[PET-OMAD-S (machine-learned potential)] orthorhombic Ba4 Bi1 I5 (space group Immm): mean atomic volume = 47 Å3/atom
[PET-MAD-S 1.6 (machine-learned potential)] tetragonal Cu1 In1 Mg1 (space group P4/nmm): mean atomic volume = 19 Å3/atom
[DFT-r2SCAN] ScTi2B4N (space group R3m): mean atomic volume = 9 Å3/atom
[r²SCAN+rVV10] orthorhombic Br5 Cs1 Hg1 K2 (space group Immm): mean atomic volume = 36 Å3/atom
[DFT-r2SCAN] orthorhombic Au1 Fe1 Pd14 (space group Amm2): mean atomic volume = 15 Å3/atom
[DFT-r2SCAN] monoclinic Ru1 Y1 Zn2 (space group P21/m): mean atomic volume = 18 Å3/atom
[DFT-r2SCAN] Ta5Au (space group C2/m): mean atomic volume = 18 Å3/atom
[DFT-HSE06] tetragonal As1 Br2 Cd4 Sb1 (space group I-4): mean atomic volume = 34 Å3/atom